- Rh5Sn3 (Cmmm): r2SCAN unit-cell volume (Z = 2) 256.5 Å³
- hexagonal AlNiMg$_2$ (P6$_3$/mmc): PBEsol unit-cell volume (Z = 2) 131.8 Å³
- tetragonal Zn$_2$NiRu (P4/mmm): PBEsol unit-cell volume 49.32 Å³, number of atoms in the cell 4
- tetragonal Al$_4$Co$_3$ (I4/mmm): SOGGA unit-cell volume 171.8 Å³, number of atoms in the cell 14
- monoclinic GaKO12P4 (No. 12): r2SCAN unit-cell volume 1042 Å³, number of formula units Z 4
- triclinic IrHf$_7$O$_{16}$ (P1): r2SCAN unit-cell volume (Z = 1) 269.3 Å³
- hexagonal ScInS$_3$ (P6$_3$/mmc): PBE unit-cell volume 235.4 Å³, number of formula units Z 2
- Cd2Cr3IrSe8 (P4332): r2SCAN unit-cell volume (Z = 4) 1255 Å³, volume per atom 22.41 Å³
- orthorhombic SnLu$_2$O$_4$ (P2$_1$2$_1$2$_1$): r²SCAN+rVV10 unit-cell volume (28 atoms) 401.2 Å³
- trigonal Hg$_3$S$_2$Se (P3m1): PW91 unit-cell volume 169.5 Å³, number of atoms in the cell 6
- monoclinic SbOBr (P2$_1$/m): r2SCAN unit-cell volume (6 atoms) 158.0 Å³
- La3Sb2S (P-3m1): PBEsol unit-cell volume 182.2 Å³, number of atoms in the cell 6, volume per atom 30.36 Å³
- cubic Tc$_2$NbZr (Fm$\bar{3}$m): r2SCAN unit-cell volume 267.7 Å³, number of formula units Z 4
- CsPO3 (P21/c): r²SCAN+rVV10 unit-cell volume (20 atoms) 360.6 Å³
- hexagonal MoTeSe (P6$_3$mc): LDA unit-cell volume (Z = 2) 129.6 Å³
- orthorhombic Al$_5$InPAs$_5$ (Pmm2): r2SCAN unit-cell volume (12 atoms) 279.5 Å³, volume per atom 23.29 Å³